Calculated properties

We ran DFT (r2SCAN) on SnYbLa (I4/mmm) and found that its mean Bader charge (La) is 1.33 e, its mean Bader charge (Yb) is 0.77 e and its mean Bader charge (Sn) is -2.09 e.
We ran DFT (r2SCAN) on IrRhNi2Co (P21/m) and found that its states at Fermi level with spin-orbit coupling is 1.07 per eV per atom and its cohesive energy with spin-orbit coupling is 5.06 eV/atom.
We ran DFT (r2SCAN) on Ag4AuIn (C2/m) and found that its interband ε2 (0.5 eV) is 63, its interband ε2 (0.75 eV) is 33, its interband ε2 (1 eV) is 16, its interband ε2 (1.25 eV) is 10, its interband ε2 (1.5 eV) is 7.5 and its interband ε2 (2 eV) is 5.1.
We ran DFT (r2SCAN) on PtRhGd (Imma) and found that its states at the Fermi level is 0.76 per eV per atom.
We ran DFT (r2SCAN) on Co3Rb8O8 (C2/m) and found that its bulk modulus is 23 GPa.
We ran hybrid DFT (HSE06) on PbAu7 (Fm-3m) and found that its volume is 18.8 Å³/atom.
When Os7U4Si6 (Im-3m) is calculated with the Hubbard-I limit (on PBEsol, with multiplets scaled as the lanthanides' are), the f ion's valence in the Hubbard-I limit is 4 and the energy to bring an electron from the filled bands into the f shell, in the Hubbard-I limit is 1.0 eV.
We ran hybrid DFT (HSE06) on BaAuBi (P-6m2) and found that its computed band gap with spin-orbit coupling is 0.00 eV.